Simulation summary

compound, symmetry, method, result
Nb₃Sb, Pm-3n, PET-OMat-S (machine-learned potential), unit cell volume 150.5 Å³; number of formula units Z 2
Y₃TiO₆, P-62m, MACE-MPA-0 (machine-learned potential), unit cell volume 176.2 Å³; number of atoms in the cell 10; volume per atom 17.62 Å³